Crystal	Symmetry	Method	Result
SrHg2Mg2	I4/mmm	HSE12s	unit-cell volume 270.9 Å³; number of atoms in the cell 10
Lu2BiTe	C2/m	r2SCAN	unit-cell volume 228.6 Å³; number of atoms in the cell 8
Tm3FeP3	C2/m	PBE	unit-cell volume (28 atoms) 513.5 Å³
Y2Si	Cmcm	r2SCAN	unit-cell volume (Z = 4) 313.4 Å³
Ge5STe4	C2/m	PBEsol	unit-cell volume 485.9 Å³; number of formula units Z 2
TiTaSi4	P21/m	PET-MAD-S 1.6 (machine-learned potential)	unit-cell volume (Z = 2) 171.8 Å³; volume per atom 14.32 Å³
Heusler Ni2TiIn	-	r2SCAN+rVV10	unit-cell volume 221.0 Å³; number of formula units Z 4; volume per atom 13.81 Å³
SrCa3Fe4Sn12	Pm-3n	r2SCAN	unit-cell volume 937.2 Å³; number of formula units Z 2
AuPbTeF	P4/nmm	BEEF-vdW	unit-cell volume (Z = 2) 189.2 Å³
NaC	Immm	LDA	unit-cell volume 131.6 Å³; number of formula units Z 4; volume per atom 16.45 Å³
HgCd4STe4	R3m	r2SCAN+SOC	unit-cell volume (hexagonal axes) 993.6 Å³; number of formula units Z 3; volume per atom 33.12 Å³
zinc-blende SiGe	F-43m	PBEsol	unit-cell volume 169.8 Å³; number of formula units Z 4; volume per atom 21.22 Å³
Pd3Ag3Sn2	Pmm2	PET-OMat-S (machine-learned potential)	unit-cell volume (8 atoms) 141.6 Å³
Zr3TiSe8	Cmmm	HSE06	unit-cell volume 611.9 Å³; number of formula units Z 2; volume per atom 25.50 Å³
ordered Al0.5Ga0.5	Pnma	PET-OMAD-S (machine-learned potential)	unit-cell volume (8 atoms) 141.4 Å³; volume per atom 17.67 Å³
PdAu3	I4/mmm	r2SCAN+rVV10	unit-cell volume 132.2 Å³; number of formula units Z 2
Au2InPd7Sn2	Cm	r2SCAN	unit-cell volume 401.8 Å³; number of formula units Z 2
Hf2ZrSiO8	Amm2	PBEsol	unit-cell volume (24 atoms) 255.7 Å³
tetragonal lead titanate	P4mm	PBE	unit-cell volume (5 atoms) 70.26 Å³
Eu2CuBe3Ge4	P-4m2	PBE	unit-cell volume (10 atoms) 168.2 Å³
ordered TaAs0.25P1.75	P1	r2SCAN	unit-cell volume 194.5 Å³; number of atoms in the cell 12; volume per atom 16.21 Å³
YbGeF7	P2_1	r2SCAN	unit-cell volume (Z = 2) 234.0 Å³
HfZr5C2N4	Pm	PBEsol	unit-cell volume (12 atoms) 144.6 Å³; volume per atom 12.05 Å³
W4SeS7	Cm	PET-OMat-S+D3(BJ) (machine-learned potential)	unit-cell volume 430.4 Å³; number of formula units Z 2
D022 TaAl3	I4/mmm	PBE+rVV10L	unit-cell volume 126.9 Å³; number of atoms in the cell 8
2H-copper aluminum oxide	P6_3/mmc	optB88-vdW	unit-cell volume 81.91 Å³; number of atoms in the cell 8
TaSi5C4Ge2	P3m1	GFN1-xTB (tight binding)	unit-cell volume (12 atoms) 174.7 Å³; volume per atom 14.56 Å³
rock-salt barium oxide	-	LDA	unit-cell volume (8 atoms) 164.7 Å³
HgZn3S4	Amm2	PET-MAD-S 1.6+D3(BJ) (machine-learned potential)	unit-cell volume 332.3 Å³; number of formula units Z 2
Cd3ZnSe4	P-43m	PBEsol+D3(BJ)	unit-cell volume 205.5 Å³; number of formula units Z 1
GaB2As3	P3m1	LDA	unit-cell volume 195.4 Å³; number of atoms in the cell 12
anatase TiO2	I41/amd	SevenNet-l3i5+D3(BJ) (machine-learned potential)	unit-cell volume (Z = 4) 138.1 Å³